DFT results

crystal & space group & functional & result \\
\hline
tetragonal Mg$_5$RhAu$_4$ & P4/mmm & DFT (r2SCAN) & electronic density of states N(E$_F$) with SO coupling 0.28 per eV per atom \\
orthorhombic LaAuZn$_2$Al & Imm2 & DFT (r2SCAN) & electronic density of states N(E$_F$) with SO coupling 0.51 per eV per atom \\
Pt2In3 & P-3m1 & DFT (r2SCAN) & electronic density of states N(E$_F$) with SO coupling 0.20 per eV per atom \\
tetragonal HfTiMoAl & P4mm & DFT (r2SCAN) & electronic density of states N(E$_F$) with SO coupling 0.55 per eV per atom \\
trigonal Sc$_7$Hf$_2$ & P$\bar{3}$1m & DFT (r2SCAN) & electronic density of states N(E$_F$) with SO coupling 1.13 per eV per atom; binding energy per atom relative to free atoms (SOC included) 4.37 eV atom⁻¹ \\
orthorhombic Re$_3$Ge$_7$ & Cmcm & DFT (r2SCAN) & electronic density of states N(E$_F$) with SO coupling 0.18 per eV per atom \\
Pb2YUO8 & Cmmm & DFT (r2SCAN) & electronic density of states N(E$_F$) with SO coupling 0.19 per eV per atom \\
orthorhombic Ba$_6$Ge$_2$Bi & Immm & DFT (r2SCAN) & electronic density of states N(E$_F$) with SO coupling 0.27 per eV per atom \\
monoclinic ScPtP & P2$_1$/m & DFT (r2SCAN) & electronic density of states N(E$_F$) with SO coupling 0.20 per eV per atom; binding energy per atom relative to free atoms (SOC included) 5.51 eV atom⁻¹ \\
orthorhombic WCo$_2$B$_4$ & Immm & DFT (r2SCAN) & electronic density of states N(E$_F$) with SO coupling 0.23 per eV per atom; binding energy per atom relative to free atoms (SOC included) 6.22 eV atom⁻¹ \\
Fe3NiPt4 & Pmma & DFT (r2SCAN) & electronic density of states N(E$_F$) with SO coupling 0.51 per eV per atom; binding energy per atom relative to free atoms (SOC included) 5.16 eV atom⁻¹ \\
Sc4Nb2Sn3C3 & C2/c & DFT (r2SCAN) & electronic density of states N(E$_F$) with SO coupling 0.37 per eV per atom \\
La6AuTe2 & P-62m & r²SCAN+rVV10 & electronic density of states N(E$_F$) with SO coupling 0.88 per eV per atom \\
Sc4GaC2Bi & P-6m2 & DFT (r2SCAN) & electronic density of states N(E$_F$) with SO coupling 0.27 per eV per atom \\
tetragonal La$_2$ScAu$_3$Al$_4$ & P$\bar{4}$m2 & DFT (r2SCAN) & electronic density of states N(E$_F$) with SO coupling 0.62 per eV per atom \\
tetragonal Co$_2$RhPt & P4/mmm & DFT (r2SCAN) & electronic density of states N(E$_F$) with SO coupling 0.81 per eV per atom; binding energy per atom relative to free atoms (SOC included) 4.98 eV atom⁻¹ \\
rhombohedral AgAu$_2$Sn$_4$ & R$\bar{3}$m & DFT (r2SCAN) & electronic density of states N(E$_F$) with SO coupling 0.36 per eV per atom \\
Sc3Pt4Al4 & Immm & DFT (r2SCAN) & electronic density of states N(E$_F$) with SO coupling 0.61 per eV per atom; binding energy per atom relative to free atoms (SOC included) 5.39 eV atom⁻¹ \\
orthorhombic Ag$_7$AuF$_{12}$ & Immm & DFT (r2SCAN) & electronic density of states N(E$_F$) with SO coupling 0.22 per eV per atom \\
monoclinic Y$_6$SbP$_2$S$_3$ & C2/m & DFT (r2SCAN) & electronic density of states N(E$_F$) with SO coupling 0.30 per eV per atom \\
Pt7Zn & Fm-3m & DFT (r2SCAN) & electronic density of states N(E$_F$) with SO coupling 1.06 per eV per atom; binding energy per atom relative to free atoms (SOC included) 4.89 eV atom⁻¹ \\
monoclinic Ca$_3$Sc$_2$Bi$_4$ & C2/m & r²SCAN+rVV10 & electronic density of states N(E$_F$) with SO coupling 0.13 per eV per atom \\
monoclinic Na$_2$TlNiO$_4$ & P2/m & r²SCAN+U & electronic density of states N(E$_F$) with SO coupling 0.04 per eV per atom \\
orthorhombic Ba$_4$Au$_3$Ga & Pmm2 & DFT (r2SCAN) & electronic density of states N(E$_F$) with SO coupling 0.63 per eV per atom \\
orthorhombic TaV$_6$Mo$_5$ & Cmmm & DFT (r2SCAN) & electronic density of states N(E$_F$) with SO coupling 0.92 per eV per atom \\
orthorhombic Y$_2$Ni$_4$Sn$_3$ & Cmce & DFT (r2SCAN) & electronic density of states N(E$_F$) with SO coupling 0.49 per eV per atom \\
monoclinic AuSb$_3$Se$_3$ & P2$_1$/m & r²SCAN+rVV10 & electronic density of states N(E$_F$) with SO coupling 0.32 per eV per atom \\
rhombohedral FeCo$_6$Pt$_{12}$ & R$\bar{3}$ & DFT (r2SCAN) & electronic density of states N(E$_F$) with SO coupling 0.81 per eV per atom; binding energy per atom relative to free atoms (SOC included) 5.08 eV atom⁻¹ \\
tetragonal BaCu$_2$Sb$_3$ & I4/mmm & r²SCAN+rVV10 & electronic density of states N(E$_F$) with SO coupling 0.25 per eV per atom \\
monoclinic TlCu$_2$PdBr$_8$ & P2/m & r²SCAN+rVV10 & electronic density of states N(E$_F$) with SO coupling 0.19 per eV per atom \\
monoclinic Sb$_3$TeS$_6$ & P2$_1$/m & r²SCAN+rVV10 & electronic density of states N(E$_F$) with SO coupling 0.05 per eV per atom \\
monoclinic ordered W$_{0.5}$Mo$_{0.5}$ & Cm & DFT (r2SCAN) & electronic density of states N(E$_F$) with SO coupling 0.42 per eV per atom \\